| Formula | Space group | Functional | Result |
|---|---|---|---|
| pyrochlore O7Sm2Ti2 | - | r2SCAN meta-GGA | electron occupation of the 5d subshell per samarium atom 1.2; centre of gravity of the occupied Sm 5d states with respect to the top of the valence band -2.83 eV; electron occupation of the 3d subshell per titanium atom 1.9; centre of gravity of the occupied Ti 3d states with respect to the top of the valence band -3.00 eV; electron occupation of the 2p subshell per oxygen atom 4.9; centre of gravity of the occupied O 2p states with respect to the top of the valence band -2.10 eV |
| La4Sb2PN2 | C2/m | r2SCAN+rVV10 | electron occupation of the 5d subshell per lanthanum atom 1.8; La 5d-band center vs. EF (occupied states) -2.35 eV; electron occupation of the 4f subshell per lanthanum atom 0.2; La 4f-band center vs. EF (occupied states) -1.36 eV; electron occupation of the 5s subshell per antimony atom 1.7; Sb 5s-band center vs. EF (occupied states) -8.63 eV |
| tetragonal CoFe5Pt2 | I4/mmm, #139 | r2SCAN meta-GGA | electron occupation of the 3d subshell per iron atom 6.6; Fe 3d-band center vs. EF (occupied states) -3.27 eV; electron occupation of the 3d subshell per cobalt atom 7.8; Co 3d-band center vs. EF (occupied states) -2.67 eV; electron occupation of the 5d subshell per platinum atom 9.0; Pt 5d-band center vs. EF (occupied states) -4.27 eV |
| monoclinic Au3Ga2Pd2 | C2/m, #12 | r2SCAN meta-GGA | electron occupation of the 4d subshell per palladium atom 9.4; Pd 4d-band center vs. EF (occupied states) -3.08 eV; electron occupation of the 5d subshell per gold atom 9.7; Au 5d-band center vs. EF (occupied states) -4.72 eV; electron occupation of the 4s subshell per gallium atom 1.2; Ga 4s-band center vs. EF (occupied states) -7.16 eV |
| orthorhombic AlNi2Y | Pmma, #51 | r2SCAN meta-GGA | electron occupation of the 4d subshell per yttrium atom 2.2; Y 4d-band center vs. EF (occupied states) -2.48 eV; electron occupation of the 3d subshell per nickel atom 8.9; Ni 3d-band center vs. EF (occupied states) -1.95 eV; electron occupation of the 3p subshell per aluminum atom 2.4; Al 3p-band center vs. EF (occupied states) -2.73 eV |
| LaGdCu2O2S2 | P4mm | r2SCAN meta-GGA | electron occupation of the 5d subshell per lanthanum atom 1.3; centre of gravity of the occupied La 5d states with respect to the top of the valence band -4.04 eV; electron occupation of the 4f subshell per lanthanum atom 0.2; centre of gravity of the occupied La 4f states with respect to the top of the valence band -2.99 eV; electron occupation of the 5d subshell per gadolinium atom 1.3; centre of gravity of the occupied Gd 5d states with respect to the top of the valence band -4.03 eV |
| C24H10N2Na2O18Zn4 | C2/m | r2SCAN+rVV10 | electron occupation of the 2p subshell per nitrogen atom 3.6; centre of gravity of the occupied N 2p states with respect to the top of the valence band -3.91 eV; electron occupation of the 1s subshell per hydrogen atom 0.6; centre of gravity of the occupied H 1s states with respect to the top of the valence band -5.51 eV |
| AgAu6Ga2 | Amm2 | r2SCAN meta-GGA | electron occupation of the 4d subshell per silver atom 9.8; Ag 4d-band center vs. EF (occupied states) -4.59 eV; electron occupation of the 5d subshell per gold atom 9.7; Au 5d-band center vs. EF (occupied states) -4.59 eV; electron occupation of the 4s subshell per gallium atom 1.4; Ga 4s-band center vs. EF (occupied states) -6.35 eV |